formula	space group	method	remark	result
Ag6TeO6	R-3	r²SCAN+SOC	The undoped crystal's own electrons and holes change the coefficient by 10 μV/K or more up to 10¹⁹ per cm³ at 600 K and up to 10²⁰ at 900 K, and the second set's often at heavier doping and lower temperature too. Those values, of which some even have their sign reversed, hang on the gap, and on giving electrons and holes the same relaxation time. r2SCAN usually makes a gap too narrow. HSE06 gives these bands a gap of 1.20 eV	thermopower S (undoped, a direction, 300 K) -310 μV/K; thermopower S (undoped, a direction, 600 K) -180 μV/K; thermopower S (undoped, a direction, 900 K) -147 μV/K; Seebeck coefficient Sc of the undoped material at 300 K -336 μV/K; Seebeck coefficient Sc of the undoped material at 600 K -220 μV/K; Seebeck coefficient Sc of the undoped material at 900 K -184 μV/K
In3AsS3	#8	r²SCAN+SOC	The undoped crystal's own electrons and holes change the coefficient by 10 μV/K or more up to 10¹⁹ per cm³ at 900 K, and the second set's often at heavier doping and lower temperature too. Those values hang on the gap, and on giving electrons and holes the same relaxation time. r2SCAN usually makes a gap too narrow. HSE06 gives these bands a gap of 1.25 eV	intrinsic Seebeck coefficient at 600 K -420 μV/K; intrinsic Seebeck coefficient at 900 K -286 μV/K
Ca3Ga2P4	C2/c	r²SCAN+SOC	-	intrinsic Seebeck coefficient at 900 K 347 μV/K
TiMo2Se4S2	P3m1	r²SCAN+SOC	The undoped crystal's own electrons and holes change the coefficient by 10 μV/K or more up to 10²⁰ per cm³ at 300 K, up to 10²⁰ at 600 K and up to 10²¹ at 900 K, and the second set's often at heavier doping and lower temperature too. Those values, of which some even have their sign reversed, hang on the overlap, and on giving electrons and holes the same relaxation time. r2SCAN can close a real gap. HSE06 gives these bands a gap of 0.05 eV	intrinsic Seebeck coefficient at 300 K -39 μV/K; intrinsic Seebeck coefficient at 900 K 42 μV/K
AgAuCl4	#15	HSE06+SOC	-	intrinsic Seebeck coefficient along the second most conductive axis at 900 K -448 μV/K
GaSe2	#1	r²SCAN+SOC	The undoped crystal's own electrons and holes change the coefficient by 10 μV/K or more up to 10¹⁸ per cm³ at 900 K, and the second set's often at heavier doping and lower temperature too. Those values hang on the gap, and on giving electrons and holes the same relaxation time. r2SCAN usually makes a gap too narrow. HSE06 gives these bands a gap of 1.57 eV	undoped Seebeck coefficient along the best-conducting direction at 600 K -846 μV/K; undoped Seebeck coefficient along the best-conducting direction at 900 K -622 μV/K; intrinsic Seebeck coefficient along the second most conductive axis at 600 K 71 μV/K; intrinsic Seebeck coefficient along the second most conductive axis at 900 K 98 μV/K; thermoelectric power of the undoped crystal along its least conducting principal axis at 600 K -595 μV/K; thermoelectric power of the undoped crystal along its least conducting principal axis at 900 K -443 μV/K
La2AuP2O	#12	HSE06+SOC	-	undoped Seebeck coefficient along the best-conducting direction at 300 K -295 μV/K; undoped Seebeck coefficient along the best-conducting direction at 600 K -181 μV/K; undoped Seebeck coefficient along the best-conducting direction at 900 K 123 μV/K; intrinsic Seebeck coefficient along the second most conductive axis at 300 K 235 μV/K; intrinsic Seebeck coefficient along the second most conductive axis at 600 K 149 μV/K; intrinsic Seebeck coefficient along the second most conductive axis at 900 K -135 μV/K
CuGeAsS	#160	HSE06+SOC	-	intrinsic Seebeck coefficient at 300 K -411 μV/K; intrinsic Seebeck coefficient at 600 K -229 μV/K; intrinsic Seebeck coefficient at 900 K -180 μV/K
RuGa2	Fddd	r²SCAN+SOC	The undoped crystal's own electrons and holes change the coefficient by 10 μV/K or more up to 10¹⁹ per cm³ at 600 K and up to 10¹⁹ at 900 K, and the second set's often at heavier doping and lower temperature too. Those values hang on the gap, and on giving electrons and holes the same relaxation time. HSE06 gives these bands a gap of 0.59 eV	thermopower S (undoped, a direction, 300 K) 419 μV/K; thermopower S (undoped, a direction, 600 K) 228 μV/K; thermopower S (undoped, a direction, 900 K) 179 μV/K; intrinsic Seebeck coefficient along the b axis at 300 K 294 μV/K; intrinsic Seebeck coefficient along the b axis at 600 K 135 μV/K; intrinsic Seebeck coefficient along the b axis at 900 K 110 μV/K
TaRhGe	Pnma	HSE06+SOC	-	intrinsic Seebeck coefficient at 300 K 15 μV/K; intrinsic Seebeck coefficient at 600 K 12 μV/K; intrinsic Seebeck coefficient at 900 K 7 μV/K
ZrNiGe	#62	r²SCAN+SOC	The undoped crystal's own electrons and holes change the coefficient by 10 μV/K or more up to 10²¹ per cm³ at 300 K, up to 10²¹ at 600 K and up to 10²¹ at 900 K, and the second set's often at heavier doping and lower temperature too. Those values, of which some even have their sign reversed, hang on the overlap, and on giving electrons and holes the same relaxation time. HSE06 gives these bands no gap	intrinsic Seebeck coefficient at 300 K -42 μV/K; intrinsic Seebeck coefficient at 600 K -53 μV/K; intrinsic Seebeck coefficient at 900 K -57 μV/K
BaCu2F8	#5	r²SCAN+SOC	The undoped crystal's own electrons and holes change the coefficient by 10 μV/K or more up to 10¹⁹ per cm³ at 900 K, and the second set's often at heavier doping and lower temperature too. Those values hang on the gap, and on giving electrons and holes the same relaxation time. r2SCAN usually makes a gap too narrow. HSE06 gives these bands a gap of 3.42 eV; The holes are so heavy that they may hop rather than move in bands, which the calculation assumes	intrinsic Seebeck coefficient at 600 K 214 μV/K; intrinsic Seebeck coefficient at 900 K 220 μV/K
SrAu2GeSe4	#23	r²SCAN+SOC	The undoped crystal's own electrons and holes change the coefficient by 10 μV/K or more up to 10¹⁸ per cm³ at 900 K, and the second set's often at heavier doping and lower temperature too. Those values hang on the gap, and on giving electrons and holes the same relaxation time. r2SCAN usually makes a gap too narrow. HSE06 gives these bands a gap of 1.11 eV	thermopower S (undoped, a direction, 600 K) -422 μV/K; thermopower S (undoped, a direction, 900 K) -293 μV/K; intrinsic Seebeck coefficient along the b axis at 600 K -89 μV/K; intrinsic Seebeck coefficient along the b axis at 900 K -59 μV/K; Seebeck coefficient Sc of the undoped material at 600 K 234 μV/K; Seebeck coefficient Sc of the undoped material at 900 K 175 μV/K
GaAl4Sb5	Imm2	r²SCAN+SOC	The undoped crystal's own electrons and holes change the coefficient by 10 μV/K or more up to 10¹⁸ per cm³ at 900 K, and the second set's often at heavier doping and lower temperature too. Those values hang on the gap, and on giving electrons and holes the same relaxation time. r2SCAN usually makes a gap too narrow. HSE06 gives these bands a gap of 1.38 eV	intrinsic Seebeck coefficient at 600 K -180 μV/K; intrinsic Seebeck coefficient at 900 K -121 μV/K
CaCdPb	#189	r²SCAN+SOC	The undoped crystal's own electrons and holes change the coefficient by 10 μV/K or more up to 10²⁰ per cm³ at 300 K, up to 10²¹ at 600 K and up to 10²¹ at 900 K, and the second set's often at heavier doping and lower temperature too. Those values, of which some even have their sign reversed, hang on the overlap, and on giving electrons and holes the same relaxation time. r2SCAN can close a real gap. HSE06 gives these bands no gap	thermopower S (undoped, a direction, 300 K) -31 μV/K; thermopower S (undoped, a direction, 600 K) -53 μV/K; thermopower S (undoped, a direction, 900 K) -64 μV/K; Seebeck coefficient Sc of the undoped material at 300 K -21 μV/K; Seebeck coefficient Sc of the undoped material at 600 K -38 μV/K; Seebeck coefficient Sc of the undoped material at 900 K -47 μV/K
Ag2HgGeTe3S	Cm	HSE06+SOC	-	thermoelectric power of the undoped crystal along its least conducting principal axis at 300 K -546 μV/K; thermoelectric power of the undoped crystal along its least conducting principal axis at 600 K -319 μV/K; thermoelectric power of the undoped crystal along its least conducting principal axis at 900 K -178 μV/K
PdTeI2	P-1	HSE06+SOC	-	intrinsic Seebeck coefficient at 300 K -250 μV/K; intrinsic Seebeck coefficient at 600 K -151 μV/K; intrinsic Seebeck coefficient at 900 K -121 μV/K
K4CdAs2	R-3m	HSE06+SOC	-	thermopower S (undoped, a direction, 900 K) -599 μV/K; Seebeck coefficient Sc of the undoped material at 900 K -699 μV/K
La2Pd2O5	#84	r²SCAN+SOC	The undoped crystal's own electrons and holes change the coefficient by 10 μV/K or more up to 10¹⁸ per cm³ at 900 K, and the second set's often at heavier doping and lower temperature too. Those values hang on the gap, and on giving electrons and holes the same relaxation time. r2SCAN usually makes a gap too narrow. HSE06 gives these bands a gap of 2.84 eV; The holes are so heavy that they may hop rather than move in bands, which the calculation assumes	thermopower S (undoped, a direction, 900 K) -638 μV/K; Seebeck coefficient Sc of the undoped material at 900 K -637 μV/K
PdSi3P2	#1	HSE06+SOC	-	thermoelectric power of the undoped crystal along its least conducting principal axis at 300 K 243 μV/K; thermoelectric power of the undoped crystal along its least conducting principal axis at 600 K 158 μV/K
Y2Ru3Ge5	#72	r²SCAN+SOC	The undoped crystal's own electrons and holes change the coefficient by 10 μV/K or more up to 10²⁰ per cm³ at 300 K, up to 10²¹ at 600 K and up to 10²¹ at 900 K, and the second set's often at heavier doping and lower temperature too. Those values hang on the overlap, and on giving electrons and holes the same relaxation time. HSE06 gives these bands no gap	intrinsic Seebeck coefficient at 300 K 7 μV/K; intrinsic Seebeck coefficient at 600 K 9 μV/K; intrinsic Seebeck coefficient at 900 K 10 μV/K
BaRh2Ge2	#139	HSE06+SOC	-	intrinsic Seebeck coefficient at 300 K 1 μV/K; intrinsic Seebeck coefficient at 600 K 2 μV/K; intrinsic Seebeck coefficient at 900 K 1 μV/K
SiP2Se6	#146	r²SCAN+SOC	The undoped crystal's own electrons and holes change the coefficient by 10 μV/K or more up to 10¹⁸ per cm³ at 900 K, and the second set's often at heavier doping and lower temperature too. Those values hang on the gap, and on giving electrons and holes the same relaxation time. r2SCAN usually makes a gap too narrow. HSE06 gives these bands a gap of 1.72 eV	thermopower S (undoped, a direction, 900 K) -489 μV/K; Seebeck coefficient Sc of the undoped material at 900 K -654 μV/K
Sb4Te3	R-3m	r²SCAN+SOC	The undoped crystal's own electrons and holes change the coefficient by 10 μV/K or more up to 10²⁰ per cm³ at 300 K, up to 10²⁰ at 600 K and up to 10²⁰ at 900 K, and the second set's often at heavier doping and lower temperature too. Those values, of which some even have their sign reversed, hang on the overlap, and on giving electrons and holes the same relaxation time. r2SCAN can close a real gap. HSE06 gives these bands no gap	thermopower S (undoped, a direction, 300 K) 56 μV/K; thermopower S (undoped, a direction, 600 K) 51 μV/K
BaCaSi	#62	r²SCAN+SOC	The undoped crystal's own electrons and holes change the coefficient by 10 μV/K or more up to 10¹⁹ per cm³ at 600 K and up to 10²⁰ at 900 K, and the second set's often at heavier doping and lower temperature too. Those values, of which some even have their sign reversed, hang on the gap, and on giving electrons and holes the same relaxation time. r2SCAN usually makes a gap too narrow. HSE06 gives these bands a gap of 0.68 eV	thermopower S (undoped, a direction, 300 K) -208 μV/K; thermopower S (undoped, a direction, 600 K) -75 μV/K; intrinsic Seebeck coefficient along the b axis at 300 K -339 μV/K; intrinsic Seebeck coefficient along the b axis at 600 K -233 μV/K; intrinsic Seebeck coefficient along the b axis at 900 K -191 μV/K
Bi3SbS6	#11	r²SCAN+SOC	The undoped crystal's own electrons and holes change the coefficient by 10 μV/K or more up to 10¹⁹ per cm³ at 900 K, and the second set's often at heavier doping and lower temperature too. Those values, of which some even have their sign reversed, hang on the gap, and on giving electrons and holes the same relaxation time. r2SCAN usually makes a gap too narrow. HSE06 gives these bands a gap of 1.19 eV	intrinsic Seebeck coefficient at 600 K -485 μV/K; intrinsic Seebeck coefficient at 900 K -323 μV/K
Ge3As2Se6	R-3m	HSE06+SOC	-	thermopower S (undoped, a direction, 600 K) 35 μV/K; thermopower S (undoped, a direction, 900 K) 14 μV/K
W3MoSe4S4	#187	r²SCAN+SOC	The undoped crystal's own electrons and holes change the coefficient by 10 μV/K or more up to 10¹⁹ per cm³ at 900 K, and the second set's often at heavier doping and lower temperature too. Those values hang on the gap, and on giving electrons and holes the same relaxation time. r2SCAN usually makes a gap too narrow. HSE06 gives these bands a gap of 0.95 eV	thermopower S (undoped, a direction, 600 K) -200 μV/K; thermopower S (undoped, a direction, 900 K) -164 μV/K
NaAuSe2	#14	r²SCAN+SOC	The undoped crystal's own electrons and holes change the coefficient by 10 μV/K or more up to 10¹⁹ per cm³ at 900 K, and the second set's often at heavier doping and lower temperature too. Those values hang on the gap, and on giving electrons and holes the same relaxation time. r2SCAN usually makes a gap too narrow. HSE06 gives these bands a gap of 1.56 eV	undoped Seebeck coefficient along the best-conducting direction at 600 K -599 μV/K; undoped Seebeck coefficient along the best-conducting direction at 900 K -413 μV/K; intrinsic Seebeck coefficient along the second most conductive axis at 600 K -196 μV/K; intrinsic Seebeck coefficient along the second most conductive axis at 900 K -215 μV/K; thermoelectric power of the undoped crystal along its least conducting principal axis at 600 K -308 μV/K; thermoelectric power of the undoped crystal along its least conducting principal axis at 900 K -210 μV/K
AgSnSeF	#129	r²SCAN+SOC	The undoped crystal's own electrons and holes change the coefficient by 10 μV/K or more up to 10¹⁸ per cm³ at 900 K, and the second set's often at heavier doping and lower temperature too. Those values hang on the gap, and on giving electrons and holes the same relaxation time. r2SCAN usually makes a gap too narrow. HSE06 gives these bands a gap of 1.60 eV	thermopower S (undoped, a direction, 600 K) 31 μV/K; Seebeck coefficient Sc of the undoped material at 600 K -1093 μV/K; Seebeck coefficient Sc of the undoped material at 900 K -808 μV/K
Bi2MgSe4	#166	r²SCAN+SOC	The undoped crystal's own electrons and holes change the coefficient by 10 μV/K or more up to 10¹⁸ per cm³ at 600 K and up to 10¹⁹ at 900 K, and the second set's often at heavier doping and lower temperature too. Those values, of which some even have their sign reversed, hang on the gap, and on giving electrons and holes the same relaxation time. r2SCAN usually makes a gap too narrow. HSE06 gives these bands a gap of 0.51 eV	thermopower S (undoped, a direction, 300 K) -374 μV/K; thermopower S (undoped, a direction, 600 K) -217 μV/K; thermopower S (undoped, a direction, 900 K) -153 μV/K; Seebeck coefficient Sc of the undoped material at 300 K 163 μV/K; Seebeck coefficient Sc of the undoped material at 600 K 138 μV/K; Seebeck coefficient Sc of the undoped material at 900 K 137 μV/K
CuPt-ordered Ga2AsP	-	r²SCAN+SOC	-	thermopower S (undoped, a direction, 900 K) -256 μV/K; Seebeck coefficient Sc of the undoped material at 900 K -386 μV/K